First-principles data

## ReSSe [#164]
optB88-vdW results
volume of the conventional unit cell (6 atoms): 117.0 Å³